DFT results

Q: What does Stillinger-Weber (force field) give for monoclinic ordered Zn0.5Hg0.5S (Cm, no. 8)?
A: The Voigt–Reuss–Hill shear modulus is 22.13 GPa, the Young's modulus (Voigt–Reuss–Hill average) is 60.24 GPa, the Poisson's ratio (Hill) is 0.361, the polycrystalline longitudinal sound velocity is 4.070 km s⁻¹, the transverse wave speed cT in a polycrystalline solid is 1.899 km s⁻¹ and the Debye characteristic temperature from elastic data is 226.1 K.

Task: estimate the r²SCAN+rVV10, averaged at 300 K result for orthorhombic rubidium zirconate (Cmcm, no. 63).
Answer: mean hole effective mass mh* 2.21 m_e

Q: What does r²SCAN, from the optical spectrum give for Sr3Pd3GeP2 (P-62m) (wavelength: 633, thickness: 10)?
A: The free-carrier plasma frequency ωp is 4.07 eV.

Q: What does r²SCAN+U give for MnICl (P-3m1)?
A: The formation energy from the elements is -1.21 eV per atom.

Q: What does PET-MAD, by classical dynamics give for monoclinic CsPbBiF6 (P21/m, no. 11) (element: F, temperature: 800, vacancies: 0)?
A: The log10 of the F tracer diffusivity D* (or its upper limit) from 800 K MD simulations of the pristine crystal with a universal ML force field is -4.85 cm²/s, the log10 of the F-ion conductivity (or its upper bound) at 800 K in the defect-free crystal from MD with a universal machine-learning potential is 0.03 S/cm and the activation energy of fluorine self-diffusion in the pristine crystal from universal-potential molecular dynamics is 0.22 eV.

Task: estimate the PBEsol+DMFT at 600 K result for tetragonal spinel Cu2GeO4 (double counting: following, kelvin: 600).
Answer: minimum of the magnetic-ion character at the VBM and at the CBM (DMFT, 0 if gapless or if the gap is set by a wide band) 45 %

Q: What does GGA-PBE give for monoclinic CeRu5Al4 (C2/m, no. 12)?
A: The calculated band-gap energy is 0.00 eV.

Q: What does WC give for orthorhombic Rb2MnTe2 (Ibam, no. 72)?
A: The magnetization M is 1.00 μB/atom.

Task: estimate the r²SCAN result for tetragonal Rb3Co4F12 (P4/mmm, no. 123).
Answer: calculated density 4.52 g/cm³, ΔE vs. competing phases 36 meV atom⁻¹ and E_coh per atom 4.17 eV per atom

Task: estimate the r²SCAN+rVV10, from the Fermi surface result for hexagonal ZrRuSi (P-62m, no. 189).
Answer: average plasma frequency 4.08 eV

Q: What does GGA-PBE give for rutile-type vanadium(II) fluoride?
A: The magnetization M is 0.00 μB/atom.

Q: What does GGA-PBE give for SiO2 (P61)?
A: The calculated density is 1.93 g/cm³, the ΔE vs. competing phases is 6 meV atom⁻¹ and the E_coh per atom is 6.38 eV per atom.
When SiO2 (hexagonal quartz-like) is measured, the density is 2.65 g/cm³. When SiO2 (α) is measured, the cohesive energy is 1851 kJ/mol, or 6.395 eV per atom (0 K, from formation enthalpies).